Q: What does r2SCAN+U shifted to the HSE06 gap give for spiroffite-type Co$_{2}$Te$_{3}$O$_{8}$?
A: The absorption threshold for vertical transitions at α = 1 μm⁻¹ is 4.19 eV, the theoretical blueshift of the absorption onset from the bandgap is 0.15 eV, the absorption threshold for vertical transitions at α = 10 μm⁻¹ is 4.66 eV, the direct absorption coefficient at 589 nm is 0.00 per μm and the limiting efficiency of a 0.5-micrometre-thick solar cell based on the direct absorption spectrum is 0.0 %.

Q: What does DFT-r2SCAN give for Ba4UPu3O12 (C2/m)?
A: The nearest-neighbour bond length d(U–O) is 2.15 angstrom, the nearest-neighbour bond length d(Pu–O) is 2.23 angstrom and the nearest-neighbour bond length d(Ba–O) is 2.67 angstrom.

Task: estimate the r2SCAN with HSE06 band edges result for a F dopant on a S site in olivine-type Mg$_{2}$SiS$_{4}$ (Wyckoff 4c, x = 0.41, y = 0.25, z = 0.26, in the chemical potential limit that most favors the defect).
Answer: E$_{form}$ (E$_{F}$ at midgap) 1.23 eV

Q: What does DFT-r2SCAN give for Cr$_{5}$B$_{2}$P (I4/mcm)?
A: The compression modulus is 180 GPa.

Task: estimate the HSE06+D3 result for As$_{2}$Se$_{2}$O$_{7}$ (Imm2).
Answer: cell volume per atom 16.6 Å3/atom

Q: What does DFT-r2SCAN give for CaPdC$_{2}$O$_{6}$ (R$\bar{3}$)?
A: The principal EFG component V$_{zz}$ at the O site is 12.0 ×10²¹ V/m², the EFG asymmetry parameter η at the O site is 0.89, the O quadrupolar coupling magnitude is 7.40 MHz and the highest pure quadrupole resonance frequency of oxygen is 1.99 MHz.

Task: estimate the vdW-DF-C09 result for AgKCl$_{3}$ (R$\bar{3}$c) (initialized in the R$\bar{3}$c phase).
Answer: formation energy -1.29 eV per atom

Q: What does DFT-r2SCAN give for Ga$_{6}$Ag$_{5}$Ca$_{3}$ (Immm)?
A: The nearest-neighbour bond length d(Ag–Ga) is 2.65 angstrom, the nearest-neighbour bond length d(Ca–Ag) is 3.13 angstrom and the nearest-neighbour bond length d(Ca–Ga) is 3.16 angstrom.

Q: What does DFT-r2SCAN give for Ni12GeSi3 (P4/mmm)?
A: The spectral width of the indefinite-permittivity range is 0.00 eV and the mean interband ε″ (800–2500 nm) is 55.

Task: estimate the DFT-r2SCAN result for the (1 1 0) facet of AlHfAu$_{2}$ (Fm$\bar{3}$m) (outermost layer AlHfAu2, subsurface AlHfAu2).
Answer: direction-averaged surface stress (tensile positive) 3.7 N/m

Q: What does rVV10 give for SnHf$_{2}$S$_{2}$Se$_{4}$ (P3m1)?
A: The lowest zone-centre optic mode frequency (negative when imaginary) is 17.55 cm⁻¹.

Q: What does DFT-r2SCAN give for GaZnPtIr (Pmmm)?
A: The elastic constant C$_{11}$ is 244 GPa, the elastic constant C$_{12}$ is 202 GPa, the elastic constant C$_{13}$ is 192 GPa, the elastic constant C$_{22}$ is 327 GPa, the elastic constant C$_{23}$ is 156 GPa and the elastic constant C$_{33}$ is 315 GPa.

Task: estimate the r2SCAN+rVV10 result for TmCa$_{3}$Sb$_{3}$ (Cc).
Answer: mean Ca Bader volume 15.0 Å³, mean Tm Bader volume 18.2 Å³ and mean Sb Bader volume 46.4 Å³

Q: What does DFT-PBEsol give for Ni$_{2}$Sr$_{2}$S$_{5}$O (Amm2)?
A: The cell volume per atom is 17.8 Å3/atom.

Q: What does optB88-vdW give for SnSc$_{2}$Si$_{3}$O$_{11}$ (P1) (remark: doubtful: it includes the strain energy of another functional's geometry)?
A: The formation energy is -2.89 eV per atom.

Task: estimate the DFT-r2SCAN result for Rh5IrPt4 (P4/mmm).
Answer: average Bader charge of Rh 0.18 e, average Bader charge of Ir -0.05 e and average Bader charge of Pt -0.21 e